Computed values

r2SCAN with HSE06 band edges gives a substitutional Sm impurity at the Cd site in orthorhombic Cu2CdGeSe4 (in the growth limit that most favours this defect) (remark: further charges may be stable) an E_f(q = +1, E_F = E_VBM) of 0.81 eV and an E_f(q = -1, E_F = E_VBM) of 2.88 eV.

r2SCAN+rVV10 with HSE06 band edges gives a substitutional Zr impurity at the Bi site in Bi2 Se3 (C2/m) (4i site, fractional coordinates 0.23, 0, 0.7, growth regime where this defect forms most readily) an E_f(q = +1, E_F = E_VBM) of 0.01 eV and an E_f(q = 0, E_F = E_VBM) of 0.85 eV.

r2SCAN+rVV10 with HSE06 band edges predicts that Sn on In's site in AgMg2InTe4 (I-42m) (in the growth that favours it most) has an E_f(q = +1, E_F = E_VBM) of -0.36 eV, an E_f(q = 0, E_F = E_VBM) of 0.83 eV and an E_f(q = -1, E_F = E_VBM) of 2.49 eV.

r2SCAN with HSE06 band edges predicts that N on S's site in Mg3HgS4 (P-43m) (in the growth that favours it most) has an E_f(q = +3, E_F = E_VBM) of 2.13 eV, an E_f(q = +2, E_F = E_VBM) of 2.84 eV, an E_f(q = +1, E_F = E_VBM) of 3.33 eV, an E_f(q = 0, E_F = E_VBM) of 4.39 eV and an E_f(q = -1, E_F = E_VBM) of 5.24 eV.